compound; space group; functional; remark; result
RbPaF6; Cmme; r²SCAN+rVV10; -; total spin moment per formula unit 0.00 μB
Zr₅GaSb₂; I4/mcm; GGA-PBE; -; total spin moment 0.00 μB per formula unit
PuPd₃C; Pm3̄m; GGA-PBEsol; another spin order may be lower; total magnetization per formula unit 5.15 Bohr magnetons
Hf₄Bi₃Te; P4mm; r²SCAN+rVV10; -; total magnetic moment 0.00 μB/formula unit
Au₃GaAl₈; Pm3̄m; r²SCAN; -; total spin moment per formula unit 0.00 μB
RbEuGaTe3; Cmcm; r²SCAN+rVV10; -; net magnetic moment 0.00 μB per formula unit
GeSb₄Po₇; P3̄m1; r²SCAN+rVV10; -; total spin moment 0.00 μB/formula unit
In₂B; P2₁/c; r²SCAN; -; net magnetic moment 0.00 μB/formula unit
FrCoO₂; Cmcm; r²SCAN+U; -; magnetic moment 0.00 μB per formula unit
MnCo2As; Fm-3m; r²SCAN; -; net magnetic moment 6.0 μB per formula unit
Sr₂ZrN₂; P3̄m1; r²SCAN+rVV10; -; total magnetic moment 0.00 μB/formula unit
Sr₂AlSbO₆; Cmcm; r²SCAN; -; magnetic moment 0.00 μB/formula unit
Tl₄TiSe₄; P2₁/c; r²SCAN+rVV10; -; magnetic moment 0.00 μB per formula unit
PuOsB₄; Cmmm; optPBE-vdW; not the ground state; net magnetic moment 4.49 μB/formula unit
AgBTeS; Cc; r²SCAN; -; total spin moment per formula unit 0.00 μB
Li3FeF6; R-3; r²SCAN; -; magnetic moment 0.00 μB per formula unit
MgCrRhS4; Imma; r²SCAN; -; magnetic moment 0.00 μB/formula unit
Cr₂BrCl₂F; Pm; r²SCAN+rVV10; -; magnetic moment 0.00 μB per formula unit
ZnMoF₆; R3̄; GAM; -; magnetic moment 2.0 μB/formula unit
PtNi; R3̄m; HISS; -; net magnetic moment 1.32 μB per formula unit
CrB-type ZrAl; Cmcm; optB86b-vdW; -; total spin moment 0.00 μB per formula unit
Na₂Cd₂O₃; F4̄3m; r²SCAN+U; -; magnetic moment 0.00 μB/formula unit
Be₄ThN₄; I4₁/amd; r²SCAN; -; magnetic moment 0.00 μB per formula unit
CoNiCu2; P4mm; GGA-PBEsol; another spin order may be lower; total spin moment 2.01 μB per formula unit